DFT results

Ca2AlF7 [Pnma], holes
functional: HSE06+SOC
remark: The holes are so heavy that they may hop rather than move in bands, which the calculation assumes
peak relaxation-time-normalized power factor at room temperature: 6.1 ×10¹⁰ W/(m K² s)
peak relaxation-time-normalized power factor at 600 K: 6.0 ×10¹⁰ W/(m K² s)
peak relaxation-time-normalized power factor at 900 K: 6.1 ×10¹⁰ W/(m K² s)

Ag1 Cd1 Cu1 Ge1 Se4 [I-4, no. 82], silver on the cadmium site (AgCd), defect formation energy minimized over growth conditions
functional: r2SCAN+rVV10 with HSE06 band edges
E$_f$(q = 0, E$_F$ = E$_{VBM}$): 0.70 eV
E$_f$(q = -1, E$_F$ = E$_{VBM}$): 0.75 eV

Cd1 Hg1 Se2 [P-4m2, no. 115]
functional: hybrid DFT (HSE06)
calculated min. direct gap: 0.64 eV

P4 Pd7 Tb3 [C2/m, no. 12]
functional: DFT (r2SCAN)
avg. Bader vol. (Tb): 15.5 Å³
avg. Bader vol. (Pd): 17.0 Å³
avg. Bader vol. (P): 16.9 Å³

Ge1 O8 Sn3 [Immm, no. 71]
functional: r2SCAN+SOC
intrinsic S at 900 K: -805 μV/K

Br5 I3 Mg2 V2 [Cm, no. 8]
functional: PBEsol+SOC
remark: not the ground state
largest atomic spin magnetic moment: 2.609 μ_B
largest single-atom μ$_{orb}$ (magnitude): 0.007 μ_B

SnGe3Te4 [R3m]
functional: hybrid DFT (HSE06)
calculated min. direct gap: 0.22 eV

Ga2 Mn1 O8 W1 [Cmmm, no. 65]
functional: r2SCAN+U
G: 109 GPa
E-modulus: 277 GPa
ν: 0.28
mass density: 6.87 g/cm³
hydrostatic bulk modulus: 194 GPa
elastic anisotropy index Aᵁ: 2.0

Na$_2$Sn(OH)$_6$ (sodium stannate trihydrate) [R-3, no. 148], (0001) surface plane, terminated by 3 H over 3 O, from the bulk band edges
functional: r2SCAN+rVV10
surface ionization potential (IP): 5.67 eV

ZnSi23 [Pm-3n]
functional: r2SCAN shifted to the HSE06 gap
long-wavelength limit of the optical refractive index n$_∞$: 3.52
optical dielectric constant: 12.4
index of refraction at 589 nm: 3.99
threshold energy for direct absorption of 1 per micrometer: 1.18 eV
calculated blueshift of the absorption onset from the bandgap: 0.04 eV
threshold energy for direct absorption of 10 per micrometer: 1.68 eV

As1 O1 P1 Sc3 [P2$_1$/m, no. 11]
functional: DFT (r2SCAN)
G: 53.5 GPa
E-modulus: 133 GPa
ν: 0.24
mass density: 3.76 g/cm³
hydrostatic bulk modulus: 84.6 GPa
elastic anisotropy index Aᵁ: 0.40

Cu1 Ni4 Zn3 [R-3m, no. 166]
functional: DFT (r2SCAN)
Ni 3d PDOS at E$_F$ (states/eV/Ni atom): 0.66
Cu 3d PDOS at E$_F$ (states/eV/Cu atom): 0.11
Zn 3d PDOS at E$_F$ (states/eV/Zn atom): 0.009

Nb1 Ni2 Te3 [P2$_1$/m, no. 11]
functional: r2SCAN+rVV10
remark: another defect is cheaper
formation energy of the most stable exchange antisite pair: 1.78 eV

In1 N3 Sc2 [I4/mmm, no. 139], +0.75% equibiaxial strain in (001)
functional: DFT (r2SCAN)
volume per atom: 12.0 A^3/atom

InGaVF6 [P312]
functional: r2SCAN+U
electron mass m* in the basal (ab) plane: 0.79 m_e
electron effective mass along the c axis: 1.0 m_e

Cs2 Se6 U1 Y2 [C2/m, no. 12]
functional: hybrid DFT (HSE06)
calculated min. direct gap: 2.72 eV

Bi1 Li2 Sb1 Se4 [P2/m, no. 10]
functional: DFT-PBEsol
remark: doubtful
ε(0): 110.8

Tl2InBr3 [R-3c]
functional: r2SCAN+rVV10
calculated min. direct gap: 1.51 eV
calculated band-gap energy (incl. SOC): 1.30 eV

Bi1 Br6 Cd1 In1 [P312, no. 149]
functional: DFT-PBEsol
m$_e$*: 0.90 m_e

Ni7 Sn8 [P2/m, no. 10]
functional: DFT (r2SCAN)
mass density: 8.84 g/cm³
decomposition energy ΔE$_d$ (compound minus competing phases): 15 meV per atom
cohesive energy: 4.09 eV/atom
DOS at E$_F$: 0.35 per eV per atom

ScCuSi2 [Cmcm]
functional: DFT (r2SCAN)
elastic stiffness constant C$_{11}$: 166 GPa
elastic stiffness constant C$_{12}$: 81.2 GPa
elastic stiffness constant C$_{13}$: 59.4 GPa
elastic stiffness constant C$_{22}$: 234 GPa
elastic stiffness constant C$_{23}$: 113 GPa
elastic stiffness constant C$_{33}$: 194 GPa

Au7 Zn1 [Fm-3m, no. 225]
functional: DFT (r2SCAN)
volume per atom: 17.2 A^3/atom

F7 Nb1 Sr1 [P2$_1$/m, no. 11]
functional: DFT (r2SCAN)
wavenumber of the most intense infrared band: 512 cm⁻¹
integrated intensity of the strongest infrared absorption band: 664 km/mol
sum of infrared (IR) band intensities: 2896 km/mol
max. polar LO freq.: 686 cm⁻¹

4H-silicon carbide [P6$_3$mc, no. 186], nitrogen on the carbon site complexed with arsenic on the silicon site (NC–AsSi)
functional: hybrid DFT (HSE06)
double donor level (2+/1+) above E$_v$: 1.82 eV
double donor level (2+/1+) below E$_c$: 1.32 eV
donor level (1+/0) above E$_v$: 1.83 eV
donor level (1+/0) below E$_c$: 1.31 eV